Calculated properties

* LaAuO2 (R-3m): SevenNet-l3i5 (machine-learned potential) volume of the unit cell (hexagonal axes) 237.1 Å³, number of atoms in the cell 12, volume per atom 19.76 Å³
* Mn2Cr2CuO8 (Cmce): PBE+U volume of the unit cell 596.4 Å³, number of formula units Z 4